Within r²SCAN, Sr3Zr3In2C2 in P-4m2 is found to have a unit cell volume of 238.8 Å³ and a number of formula units Z of 1.
Sn3O4F4 in P-1 was studied in r²SCAN+rVV10, where its volume of the conventional unit cell equals 277.6 Å³ and its number of atoms in the cell equals 22.
Within GGA-PBEsol, Ga5N2P2As in No. 44 is found to have a conventional cell volume (Z = 2) of 330.9 Å³ and a volume per atom of 16.55 Å³.
Within MACE-MPA-0 (machine-learned potential), LiBiSn2O6 in No. 146 is found to have a cell volume V (hexagonal axes, Z = 3) of 389.1 Å³ and a volume per atom of 12.97 Å³.